## SrCaCrP₂O₈ (P1̄, triclinic)
r2SCAN+U results
mean Cr spin magnetic moment including the spin polarization it induces: 4 μ_B

## MnZn₄Se₄S (Imm2, orthorhombic)
r2SCAN results
mean Mn spin magnetic moment including the spin polarization it induces: 4.94 μ_B

## Mn₂Na₃SbO₆ (C2/m, monoclinic)
r2SCAN+U results
mean Mn spin magnetic moment including the spin polarization it induces: 5 μ_B

## Al4VO7 (Cmcm)
r2SCAN+U results
mean V spin magnetic moment including the spin polarization it induces: 3 μ_B

## PaMnCu₂O₆ (P1, triclinic)
r2SCAN results
mean Mn spin magnetic moment including the spin polarization it induces: 3.92 μ_B

## Zn₆Mn (Fm3̄m, cubic)
r2SCAN results
mean Mn spin magnetic moment including the spin polarization it induces: 2.45 μ_B

## TiLaSb₂ (P4/nmm, tetragonal)
r2SCAN results
mean Ti spin magnetic moment including the spin polarization it induces: 1.23 μ_B

## Cr₃Mo₃Si₂ (R32, rhombohedral)
r2SCAN results
mean Cr spin magnetic moment including the spin polarization it induces: 0.60 μ_B